Simulation summary

antiperovskite Sc3InN [Pm-3m] by PBEsol (remark: without LO-TO splitting) -> highest phonon wavenumber at q = 0 (without LO–TO splitting) 489 cm^-1
Sm3Tb(PO4)4 [Cm] by r2SCAN shifted to the HSE06 gap -> static refractive index n(0) 1.74, ion-clamped dielectric constant 3.01, index of refraction at 589 nm 1.75, long-wavelength birefringence 0.081, birefringence at 589 nm 0.084, νd 70
Y3MgIr2PtZn2 [Amm2] by r2SCAN -> zinc 3d occupation number per atom 10, zinc 3d band centre (filled states only, Fermi level at zero) -7.28 eV
YBiAlRhO6 [P-1] by r2SCAN -> net spin moment 0.0 Bohr magnetons per atom
PdAg2Zn4 [P2/m] by r2SCAN -> incompressibility 104 GPa
Ba2YbNbO6 [Fm-3m], (100) surface by r2SCAN -> specific surface energy 1.1 J/m²
LaNi2Ga2 [Fddd] by r2SCAN -> magnitude of the Ni quadrupole coupling constant 16.3 MHz, highest nuclear quadrupole resonance frequency of nickel 9.17 MHz, Ga-site Vzz 8.95 ×10²¹ V/m², EFG asymmetry parameter η at the Ga site 0.34, magnitude of the Ga quadrupole coupling constant 37.0 MHz, highest nuclear quadrupole resonance frequency of gallium 18.9 MHz
La3Ni8Zn3 [Immm] by r2SCAN -> Fermi-level DOS projected onto La 5d orbitals (per eV per La atom) 0.65, Fermi-level DOS projected onto La 4f orbitals (per eV per La atom) 0.058, Fermi-level DOS projected onto Ni 3d orbitals (per eV per Ni atom) 0.58, Fermi-level DOS projected onto Zn 3d orbitals (per eV per Zn atom) 0.012